Al₃B₄N₇ (R3m) | PET-OMat-S (machine-learned potential) | cell volume V (hexagonal axes) 334.9 Å³ | number of atoms in the cell 42
B₃Ba₆BiS₁₂ (P2₁/c) | rVV10 | conventional cell volume 2280 Å³ | number of atoms in the cell 88 | volume per atom 25.91 Å³